At the r2SCAN level, SrCoAl4 in Cmcm shows a total magnetic moment of 0.00 μB per formula unit.
At the HSE06 level, LuCrO3 in Pnma shows a magnetic moment of 0.00 μB per formula unit.
At the PBEsol+SOC level, TiZnSn in P63/mmc (remark: another spin order may be lower) shows a total magnetic moment of 0.80 μB/formula unit.
According to HSE06, Pr4O4S3 in Amm2 (remark: 4f moments left out) has a total magnetic moment per formula unit of 0.00 μB.